## tetragonal CaHg2Te (P4/mmm)
r²SCAN+rVV10 results
net magnetic moment: 0.00 μB/formula unit

## MgFe2O4 (R3m)
r2SCAN results
net magnetic moment: 5.00 μB/formula unit

## L12 Fe3Ga (Pm-3m)
PBEsol results
net magnetic moment: 6.84 μB/formula unit

## hexagonal Mo3VSe8 (P-6m2)
rev-vdW-DF2 results
net magnetic moment: 0.83 μB/formula unit

## rhombohedral Ba3GaGeH5 (R3m)
r2SCAN results
net magnetic moment: 0.00 μB/formula unit

## orthorhombic Al4As2O9 (Pbam)
r2SCAN results
net magnetic moment: 0.00 μB/formula unit

## orthorhombic perovskite NaMnF3
PBE0 results
remark: in its own antiferromagnetic order
net magnetic moment: 0.00 μB/formula unit

## CdZnNCl (Pmm2)
r2SCAN results
net magnetic moment: 0.00 μB/formula unit

## tetragonal SrAc5Se8 (I-4)
r²SCAN+rVV10 results
net magnetic moment: 0.00 μB/formula unit

## tetragonal Mn2Rh2CoIrSi2 (P-4m2)
r2SCAN results
remark: another spin order may be lower
net magnetic moment: 10.00 μB/formula unit

## orthorhombic FeTaS4 (Cmmm)
PBEsol results
net magnetic moment: 0.00 μB/formula unit

## HfFe3Ge2 (P63/mmc)
r2SCAN results
net magnetic moment: 0.00 μB/formula unit

## rhombohedral Ni2Mn3O8 (R3m)
r2SCAN results
net magnetic moment: 0.00 μB/formula unit

## tetragonal PtTi15O32 (I-4m2)
r²SCAN+U results
net magnetic moment: 0.00 μB/formula unit

## orthorhombic Mo2Co5Rh (Amm2)
HSE06 results
remark: other calculations of this phase find no net moment
net magnetic moment: 6.44 μB/formula unit

## α-Mg2C3
r²SCAN+rVV10 results
net magnetic moment: 0.00 μB/formula unit